With revTPSS, we obtain for Ca3 In1 N1 Sb2 (space group Immm) (remark: doubtful: it includes the strain energy of another functional's geometry) a heat of formation of -0.85 eV per atom.

With LDA+SOC, we obtain for Cl6 Fr2 K1 Y1 (space group Fm-3m) a heat of formation of -2.33 eV per atom.